## GaCdSbSe (space group R3m)
r2SCAN+rVV10 results
vibrational entropy (50 K): 28.0 J/(mol K)
vibrational entropy (100 K): 66.8 J/(mol K)
vibrational entropy (200 K): 124.0 J/(mol K)
vibrational entropy (298 K): 161.2 J/(mol K)
vibrational entropy (600 K): 229.2 J/(mol K)
vibrational entropy (1000 K): 280.0 J/(mol K)

## ZnHgS2 (space group Cm)
DFT-r2SCAN results
vibrational entropy (50 K): 30.4 J/(mol K)
vibrational entropy (100 K): 62.4 J/(mol K)
vibrational entropy (200 K): 112.8 J/(mol K)
vibrational entropy (298 K): 148.4 J/(mol K)
vibrational entropy (600 K): 215.2 J/(mol K)
vibrational entropy (1000 K): 265.2 J/(mol K)

## ZnSb2O6 (space group P42/mnm)
DFT-r2SCAN results
vibrational entropy (50 K): 7.2 J/(mol K)
vibrational entropy (100 K): 33.3 J/(mol K)
vibrational entropy (200 K): 98.1 J/(mol K)
vibrational entropy (298 K): 156.6 J/(mol K)
vibrational entropy (600 K): 288.0 J/(mol K)
vibrational entropy (1000 K): 396.0 J/(mol K)

## CuK2Br3 (space group Pnma)
r2SCAN+rVV10 results
vibrational entropy (50 K): 49.8 J/(mol K)
vibrational entropy (100 K): 121.8 J/(mol K)
vibrational entropy (200 K): 214.8 J/(mol K)
vibrational entropy (298 K): 273.0 J/(mol K)
vibrational entropy (600 K): 376.2 J/(mol K)
vibrational entropy (1000 K): 452.4 J/(mol K)

## SnCsS3 (space group P-1)
r2SCAN+rVV10 results
vibrational entropy (50 K): 34.5 J/(mol K)
vibrational entropy (100 K): 78.0 J/(mol K)
vibrational entropy (200 K): 142.0 J/(mol K)
vibrational entropy (298 K): 186.0 J/(mol K)
vibrational entropy (600 K): 269.5 J/(mol K)
vibrational entropy (1000 K): 332.5 J/(mol K)

## MnBa2O3 (space group C2/c)
r2SCAN+U results
vibrational entropy (50 K): 19.8 J/(mol K)
vibrational entropy (100 K): 60.0 J/(mol K)
vibrational entropy (200 K): 129.0 J/(mol K)
vibrational entropy (298 K): 179.4 J/(mol K)
vibrational entropy (600 K): 277.8 J/(mol K)
vibrational entropy (1000 K): 352.8 J/(mol K)

## delta′-NbN (space group P63/mmc)
DFT-r2SCAN results
vibrational entropy (50 K): 0.6 J/(mol K)
vibrational entropy (100 K): 4.4 J/(mol K)
vibrational entropy (200 K): 17.6 J/(mol K)
vibrational entropy (298 K): 30.4 J/(mol K)
vibrational entropy (600 K): 59.8 J/(mol K)
vibrational entropy (1000 K): 84.0 J/(mol K)
measured: NbN (phase not stated): standard entropy 8.25 cal/(mol K) (298 K)

## Mg3K2Cl8 (space group C2/m)
r2SCAN+rVV10 results
vibrational entropy (50 K): 47 J/(mol K)
vibrational entropy (100 K): 147 J/(mol K)
vibrational entropy (200 K): 316 J/(mol K)
vibrational entropy (298 K): 433 J/(mol K)
vibrational entropy (600 K): 651 J/(mol K)
vibrational entropy (1000 K): 815 J/(mol K)

## CuMnGeS4 (space group Imma)
DFT-r2SCAN results
vibrational entropy (50 K): 15.4 J/(mol K)
vibrational entropy (100 K): 58.1 J/(mol K)
vibrational entropy (200 K): 140.7 J/(mol K)
vibrational entropy (298 K): 200.9 J/(mol K)
vibrational entropy (600 K): 317.1 J/(mol K)
vibrational entropy (1000 K): 404.6 J/(mol K)

## ZrHfO4 (space group P-1)
DFT-r2SCAN results
vibrational entropy (50 K): 4.8 J/(mol K)
vibrational entropy (100 K): 22.8 J/(mol K)
vibrational entropy (200 K): 67.2 J/(mol K)
vibrational entropy (298 K): 107.4 J/(mol K)
vibrational entropy (600 K): 196.2 J/(mol K)
vibrational entropy (1000 K): 268.8 J/(mol K)

## Co2Y3Ge4 (space group C2/m)
DFT-r2SCAN results
vibrational entropy (50 K): 24.3 J/(mol K)
vibrational entropy (100 K): 97.2 J/(mol K)
vibrational entropy (200 K): 218.7 J/(mol K)
vibrational entropy (298 K): 301.5 J/(mol K)
vibrational entropy (600 K): 453.6 J/(mol K)
vibrational entropy (1000 K): 567.9 J/(mol K)

## CdSiN2 (space group I-42d)
DFT-r2SCAN results
vibrational entropy (50 K): 5.2 J/(mol K)
vibrational entropy (100 K): 17.6 J/(mol K)
vibrational entropy (200 K): 43.2 J/(mol K)
vibrational entropy (298 K): 66.0 J/(mol K)
vibrational entropy (600 K): 120.4 J/(mol K)
vibrational entropy (1000 K): 167.6 J/(mol K)